When Sn3SeTe2 (P-3m1) is calculated with PBEsol, the volume of the unit cell (Z = 1) is 176.3 Å³ and the volume per atom is 29.38 Å³.
We ran r2SCAN+rVV10 on 3R-tantalum carbosulfide and found that its volume of the conventional unit cell (hexagonal axes, 15 atoms) is 237.4 Å³.